Q: What does r2SCAN give for Ca<sub>6</sub>Pd<sub>2</sub>Ag (space group Immm)?
A: The density of states at the Fermi level is 0.56 per eV per atom.

Task: estimate the r2SCAN result for Zr<sub>2</sub>MnFe (space group P4/mmm).
Answer: density of states at the Fermi level 0.95 per eV per atom

Task: estimate the r2SCAN result for MgPd<sub>14</sub>In (space group P4/mmm).
Answer: density of states at the Fermi level 1.15 per eV per atom

Task: estimate the r2SCAN result for La4CoIr (space group Cmmm).
Answer: density of states at the Fermi level 0.74 per eV per atom

Task: estimate the r²SCAN+rVV10 result for Ba2GaSnN (space group P21/m).
Answer: density of states at the Fermi level 0.066 per eV per atom

Q: What does r2SCAN give for NpNiSn (space group Pnma)?
A: The density of states at the Fermi level is 0.68 per eV per atom.

Q: What does r2SCAN give for Y<sub>6</sub>GeAs<sub>5</sub> (space group C2/m)?
A: The density of states at the Fermi level is 0.32 per eV per atom.

Q: What does r2SCAN give for Mg<sub>3</sub>Sn<sub>2</sub> (space group R-3c)?
A: The density of states at the Fermi level is 0.16 per eV per atom.

Task: estimate the r2SCAN result for Mg<sub>6</sub>Rh<sub>2</sub>Cu (space group P-3m1).
Answer: density of states at the Fermi level 0.47 per eV per atom

Task: estimate the r2SCAN result for Y<sub>2</sub>NiAl<sub>8</sub> (space group P4/mmm).
Answer: density of states at the Fermi level 0.26 per eV per atom

Q: What does r2SCAN give for TiV<sub>3</sub> (space group Fm-3m)?
A: The density of states at the Fermi level is 1.18 per eV per atom.

Q: What does r2SCAN give for Sc<sub>2</sub>AuGe<sub>2</sub> (space group P4/mbm)?
A: The density of states at the Fermi level is 0.46 per eV per atom.

Q: What does r2SCAN give for ZnIn<sub>2</sub>Ga<sub>6</sub> (space group P2/m)?
A: The density of states at the Fermi level is 0.36 per eV per atom.

Task: estimate the r2SCAN result for Co2FePdSe6 (space group R3).
Answer: density of states at the Fermi level 0.55 per eV per atom

Task: estimate the r2SCAN result for CaPd<sub>3</sub>In<sub>6</sub> (space group P2<sub>1</sub>/m).
Answer: density of states at the Fermi level 0.35 per eV per atom

Task: estimate the r2SCAN result for Sc<sub>3</sub>CSb (space group Cmmm).
Answer: density of states at the Fermi level 0.50 per eV per atom

Q: What does r2SCAN give for MnPd3Zn2 (space group Cmmm)?
A: The density of states at the Fermi level is 0.20 per eV per atom.

Q: What does r2SCAN give for La<sub>3</sub>ScMg<sub>2</sub> (space group P4/mmm)?
A: The density of states at the Fermi level is 1.21 per eV per atom.

Q: What does r2SCAN give for ScRh<sub>2</sub>Pt (space group P4/mmm)?
A: The density of states at the Fermi level is 0.79 per eV per atom.

Q: What does r2SCAN give for ScHf2Ni3 (space group P4/mmm)?
A: The density of states at the Fermi level is 0.66 per eV per atom.

Q: What does r2SCAN give for Y<sub>3</sub>Ga<sub>2</sub>Sn<sub>2</sub> (space group Immm)?
A: The density of states at the Fermi level is 0.57 per eV per atom.

Task: estimate the r2SCAN result for Ba<sub>3</sub>Au<sub>2</sub>Si<sub>4</sub> (space group C2/m).
Answer: density of states at the Fermi level 0.63 per eV per atom

Task: estimate the r2SCAN result for Ca<sub>2</sub>Ir<sub>2</sub>Ga<sub>3</sub> (space group C2/m).
Answer: density of states at the Fermi level 0.39 per eV per atom

Q: What does r2SCAN give for LaTiNbGe<sub>2</sub> (space group I-4m2)?
A: The density of states at the Fermi level is 0.57 per eV per atom.